compound, space group, theory, remark, result
Ba2BeN2, I4/mmm, r2SCAN, -, conventional cell volume (10 atoms) 204.5 Å³; volume per atom 20.45 Å³
Li2VCoP2, P-4m2, SevenNet-l3i5 (machine-learned potential), -, unit cell volume (Z = 1) 84.30 Å³
orthorhombic PdS2, Pbca, r²SCAN+rVV10, -, cell volume (12 atoms) 228.8 Å³
Nb3Ta2W3, Immm, HISS, -, cell volume (Z = 2) 272.3 Å³
MgLaAgAu, R3m, PBEsol, -, "conventional cell volume (hexagonal axes, 12 atoms) 273.9 Å³"
molybdenum trichloride, Pm-3m, WC, -, unit cell volume (4 atoms) 106.0 Å³; volume per atom 26.50 Å³
ordered Sn0.25Si0.625Ge0.125, Pm, HSE06, -, unit-cell volume 189.5 Å³; number of atoms in the cell 8
V2CoNiSi2, R-3m, PBEsol, -, "cell volume V (hexagonal axes, Z = 3) 240.9 Å³"
PbInS2Br, P21/m, r²SCAN+rVV10, -, cell volume V 281.9 Å³; number of formula units Z 2
BaRhSi3, I4mm, HSE06, -, volume of the unit cell (10 atoms) 190.5 Å³
copper diselenide, R-3m, PBEsol, -, cell volume V (hexagonal axes) 180.5 Å³; number of formula units Z 3
InSc3O6, Cm, MACE-MPA-0 (machine-learned potential), -, cell volume V 253.8 Å³; number of atoms in the cell 20
Sn2LiAg3H4, C2, PET-OMat-S (machine-learned potential), -, volume of the unit cell (20 atoms) 303.6 Å³
Pt2CoPdNi4Si4, I4mm, vdW-DF2, -, unit cell volume 325.6 Å³; number of atoms in the cell 24; volume per atom 13.57 Å³
Ca3YLu2Ir6, Cmmm, r2SCAN, -, volume of the conventional unit cell (Z = 2) 462.1 Å³
Nb4PBr, P4mm, PBE, -, unit cell volume 122.0 Å³; number of atoms in the cell 6
ordered NaSn0.5Ge0.5Cl3, R3, PBEsol, -, "volume of the conventional unit cell (hexagonal axes, 30 atoms) 829.4 Å³"
Mn2HgGa, P4/mmm, r2SCAN, doubtful, volume of the conventional unit cell 67.52 Å³; number of formula units Z 1
W2Ru3Al, P4/mmm, HSE06, -, unit cell volume (Z = 1) 84.46 Å³
LaRu2B2, Fddd, r2SCAN, -, cell volume (40 atoms) 604.8 Å³; volume per atom 15.12 Å³
C15 LaRh2, Fd-3m, MACE-MPA-0 (machine-learned potential), -, unit-cell volume (24 atoms) 460.6 Å³
LaYNi2S6, P4/mmm, PBE, -, volume of the unit cell 183.9 Å³; number of formula units Z 1
TiTaZn2, P4/mmm, PBEsol, -, cell volume (Z = 1) 60.59 Å³
CaAuCuGe2, I-4m2, r2SCAN, -, unit cell volume 188.5 Å³; number of formula units Z 2